According to MACE-MPA-0 (machine-learned potential), KLaBiTaO₆ (P4mm) has a unit cell volume (Z = 1) of 173.0 Å³.
According to DFT (PBEsol), ZrSi (Cmmm) has a unit cell volume (Z = 2) of 69.83 Å³.
According to hybrid DFT (HSE06), HfTa₂WC₄ (P2/m) has a volume of the conventional unit cell (Z = 2) of 177.4 Å³.
At the r2SCAN+SOC level, HfZrMoRh (P4mm) shows a cell volume V (4 atoms) of 71.30 Å³.
According to DFT (PBE), Zn2InGaO5 (P63/mmc) has a cell volume V of 220.8 Å³, a number of atoms in the cell of 18 and a volume per atom of 12.27 Å³.
According to DFT (r2SCAN), Pd2P3S (P-1) has a volume of the unit cell (12 atoms) of 208.7 Å³.
At the DFT (r2SCAN) level, Ag₂HF₃ (P-1) shows a unit cell volume (12 atoms) of 151.0 Å³.
According to r2SCAN+U+rVV10, CsFeCl₄ (Ama2) has a unit cell volume of 732.2 Å³, a number of atoms in the cell of 24 and a volume per atom of 30.51 Å³.
According to DFT (r2SCAN), TaPd₂ (Immm) has a unit cell volume of 93.28 Å³ and a number of atoms in the cell of 6.
According to DFT (r2SCAN), Ba₃ScIrO₆ (R-3c) has a unit cell volume (hexagonal axes, 66 atoms) of 1020 Å³.
At the DFT (r2SCAN) level, NaHSe (Pmn2₁) shows a unit cell volume of 116.8 Å³ and a number of formula units Z of 2.
At the DFT (r2SCAN) level, RbBaSr₃MgSbTe₄ (P4/nmm) shows a unit cell volume (22 atoms) of 849.4 Å³.